Computed values

We ran r²SCAN on triclinic Au6 Ba1 Ga2 Ge2 (space group No. 2) and found that its real part of the relative permittivity at 633 nm is -6.5 and its imaginary part of the relative permittivity at 633 nm is 20.
When Nb2V4Si3C3 (space group C2/c) is calculated with r²SCAN, the real part of the relative permittivity at 633 nm is 2.0 and the imaginary part of the relative permittivity at 633 nm is 19.
We ran r²SCAN on tetragonal Ba1 Bi2 Pd4 (space group No. 140) and found that its real part of the relative permittivity at 633 nm is 0.29 and its imaginary part of the relative permittivity at 633 nm is 12.
We ran r²SCAN+rVV10 on monoclinic As1 Sb1 Se2 Sn4 (space group No. 10) and found that its real part of the relative permittivity at 633 nm is -18 and its imaginary part of the relative permittivity at 633 nm is 40.
When monoclinic As2 Ba1 Sb2 Sr1 (space group No. 6) is calculated with r²SCAN+rVV10, the real part of the relative permittivity at 633 nm is -3.3 and the imaginary part of the relative permittivity at 633 nm is 16.
When cubic Ba1 In2 Sr1 (space group No. 225) is calculated with r²SCAN, the real part of the relative permittivity at 633 nm is -6.1 and the imaginary part of the relative permittivity at 633 nm is 16.
We ran r²SCAN on monoclinic Ag7 Cu2 (space group No. 12) and found that its real part of the relative permittivity at 633 nm is -15 and its imaginary part of the relative permittivity at 633 nm is 2.0.
When tetragonal Ni1 Sn3 Sr1 (space group No. 107) is calculated with r²SCAN, the real part of the relative permittivity at 633 nm is -2.4 and the imaginary part of the relative permittivity at 633 nm is 26.
When tetragonal Ru2 Zn1 Zr3 (space group No. 123) is calculated with r²SCAN, the real part of the relative permittivity at 633 nm is 0.57 and the imaginary part of the relative permittivity at 633 nm is 26.
When orthorhombic Ni1 S2 Zr1 (space group No. 62) is calculated with r²SCAN, the real part of the relative permittivity at 633 nm is 4.8 and the imaginary part of the relative permittivity at 633 nm is 13.
We ran r²SCAN on orthorhombic Al12 Ga2 Zn5 (space group No. 71) and found that its real part of the relative permittivity at 633 nm is -31 and its imaginary part of the relative permittivity at 633 nm is 43.
We ran r²SCAN on hexagonal As2 Bi1 P1 Zr4 (space group No. 187) and found that its real part of the relative permittivity at 633 nm is -2.1 and its imaginary part of the relative permittivity at 633 nm is 19.
We ran r²SCAN on monoclinic Au2 Ca2 Ga3 Mg1 (space group No. 8) and found that its real part of the relative permittivity at 633 nm is -2.2 and its imaginary part of the relative permittivity at 633 nm is 20.
When Sr2IrGe2 (space group C2/m) is calculated with r²SCAN, the real part of the relative permittivity at 633 nm is 3.1 and the imaginary part of the relative permittivity at 633 nm is 11.
We ran r²SCAN on tetragonal S3 Si1 Y4 (space group No. 139) and found that its real part of the relative permittivity at 633 nm is 3.2 and its imaginary part of the relative permittivity at 633 nm is 5.6.
We ran r²SCAN+rVV10 on monoclinic Ba2 Ga1 N1 Sb1 (space group No. 11) and found that its real part of the relative permittivity at 633 nm is 8.2 and its imaginary part of the relative permittivity at 633 nm is 6.5.
We ran r²SCAN on tetragonal Be2 Cu1 Pd3 (space group No. 123) and found that its real part of the relative permittivity at 633 nm is -9.4 and its imaginary part of the relative permittivity at 633 nm is 18.
When orthorhombic Ge1 Te3 Y4 (space group No. 65) is calculated with r²SCAN+rVV10, the real part of the relative permittivity at 633 nm is 5.5 and the imaginary part of the relative permittivity at 633 nm is 7.2.
When tetragonal Mg1 Pd3 Zr2 (space group No. 123) is calculated with r²SCAN, the real part of the relative permittivity at 633 nm is -7.0 and the imaginary part of the relative permittivity at 633 nm is 9.6.
We ran r²SCAN on orthorhombic As1 P4 Zr5 (space group No. 71) and found that its real part of the relative permittivity at 633 nm is -0.32 and its imaginary part of the relative permittivity at 633 nm is 7.8.
We ran r²SCAN on tetragonal Mg1 Ti1 (space group No. 129) and found that its real part of the relative permittivity at 633 nm is -1.0 and its imaginary part of the relative permittivity at 633 nm is 32.
When tetragonal As1 La1 Y1 (space group No. 139) is calculated with r²SCAN+rVV10, the real part of the relative permittivity at 633 nm is -0.03 and the imaginary part of the relative permittivity at 633 nm is 10.
We ran r²SCAN on hexagonal Pd1 Sb1 Y1 (space group No. 186) and found that its real part of the relative permittivity at 633 nm is 18 and its imaginary part of the relative permittivity at 633 nm is 14.
We ran r²SCAN on NbSi (space group P212121) and found that its real part of the relative permittivity at 633 nm is 4.1 and its imaginary part of the relative permittivity at 633 nm is 24.
We ran r²SCAN+rVV10 on orthorhombic S2 Se1 Tl4 (space group No. 63) and found that its real part of the relative permittivity at 633 nm is 10 and its imaginary part of the relative permittivity at 633 nm is 8.0.
We ran r²SCAN on ZrMnAl5 (space group P4/mmm) and found that its real part of the relative permittivity at 633 nm is -2.1 and its imaginary part of the relative permittivity at 633 nm is 23.
We ran r²SCAN on tetragonal Hg2 Mg2 Rh1 (space group No. 139) and found that its real part of the relative permittivity at 633 nm is -13 and its imaginary part of the relative permittivity at 633 nm is 19.
We ran r²SCAN on orthorhombic Hf1 Ni1 Si2 (space group No. 71) and found that its real part of the relative permittivity at 633 nm is 6.6 and its imaginary part of the relative permittivity at 633 nm is 18.
When hexagonal Al3 Hf3 Ni2 Rh1 (space group No. 189) is calculated with r²SCAN, the real part of the relative permittivity at 633 nm is 12 and the imaginary part of the relative permittivity at 633 nm is 29.
When orthorhombic Ca5 Pd6 Sr1 (space group No. 71) is calculated with r²SCAN, the real part of the relative permittivity at 633 nm is -11 and the imaginary part of the relative permittivity at 633 nm is 8.5.
We ran r²SCAN on orthorhombic Ga1 Pd8 Ta2 (space group No. 71) and found that its real part of the relative permittivity at 633 nm is 14 and its imaginary part of the relative permittivity at 633 nm is 30.
When orthorhombic In6 Mg2 Sr1 (space group No. 71) is calculated with r²SCAN, the real part of the relative permittivity at 633 nm is -5.2 and the imaginary part of the relative permittivity at 633 nm is 31.